First-principles data

At the PBE0 level, EuIn2As2 (space group P63/mmc) shows a conventional cell volume of 280.3 Å³, a number of atoms in the cell of 10 and a volume per atom of 28.03 Å³. According to PET-OMat-S (machine-learned potential), tetragonal LaCo₂As₂ (space group No. 139) has a conventional cell volume (10 atoms) of 174.4 Å³. At the vdW-DF level, CsCl-type CsI (space group No. 221) shows a conventional cell volume of 99.54 Å³, a number of formula units Z of 1 and a volume per atom of 49.77 Å³. At the r2SCAN level, rhombohedral CdHgSe₂ (space group No. 160) shows a conventional cell volume (hexagonal axes) of 351.6 Å³ and a number of formula units Z of 3. According to GFN1-xTB (tight binding), rhombohedral ordered In₀.₇₅Al₀.₂₅N (space group No. 160) has a conventional cell volume (hexagonal axes) of 386.3 Å³, a number of atoms in the cell of 24 and a volume per atom of 16.10 Å³. According to PET-OMat-S (machine-learned potential), orthorhombic In₅Sb₃S₃ (space group No. 25) has a conventional cell volume (11 atoms) of 381.0 Å³. At the r2SCAN+rVV10 level, RbScS2 (space group R-3m) shows a conventional cell volume (hexagonal axes, Z = 3) of 287.8 Å³. At the r2SCAN level, monoclinic AlNbO₄ shows a conventional cell volume of 282.2 Å³ and a number of atoms in the cell of 24. According to Stillinger-Weber (force field), trigonal Zn₃Hg₃S₃TeSe₂ (space group No. 157) has a conventional cell volume (12 atoms) of 298.6 Å³. According to PBE, trigonal Ce₂O₃ (space group No. 164) has a conventional cell volume of 77.45 Å³ and a number of atoms in the cell of 5. According to r2SCAN, cubic ScTiN₂ (space group No. 227) has a conventional cell volume of 659.2 Å³, a number of atoms in the cell of 64 and a volume per atom of 10.30 Å³. At the r2SCAN level, hexagonal GdNi₃ZnB (space group No. 191) shows a conventional cell volume of 154.2 Å³, a number of atoms in the cell of 12 and a volume per atom of 12.85 Å³.